Calculations on CdBeSe$_2$ (#33) with r²SCAN+rVV10, quasi-harmonic to first order yield a mean linear thermal expansion coefficient at 300 K from r2SCAN of 7.5 ppm/°C, a r²SCAN mean coefficient of linear thermal expansion (CLTE) between 300 and 1000 K of 8.6 ppm/°C, a mode-averaged Grüneisen parameter at 300 K calculated with the r²SCAN functional of 0.87 and a r2SCAN thermal pressure coefficient at 300 K of 1.45 MPa/K.

Calculations on Gd$_2$CI (#194) with r²SCAN, quasi-harmonic to first order yield a mean linear thermal expansion coefficient at 300 K from r2SCAN of 13.4 ppm/°C, a r²SCAN mean coefficient of linear thermal expansion (CLTE) between 300 and 1000 K of 14.0 ppm/°C, a mode-averaged Grüneisen parameter at 300 K calculated with the r²SCAN functional of 1.59 and a r2SCAN thermal pressure coefficient at 300 K of 2.60 MPa/K.